Within r2SCAN+U, a random alloy of Y0.625Ca0.375TiO3 in Pnma is found to have an average magnitude of the local Ti spin moment (atomic spheres) of 0.43 Bohr magnetons.
Within DFT (r2SCAN), a statistically disordered mixed crystal of Mg₀.₆₂₅Cr₀.₃₇₅S in Fm3̄m, no. 225 is found to have an average magnitude of the local Cr spin moment (atomic spheres) of 3.45 Bohr magnetons.